According to DFT (r2SCAN), triclinic Mg2Zr4In9Pb [P1, #1] (pair in the far arrangement) has a shortest distance between the two Pb atoms of 5.248 Å.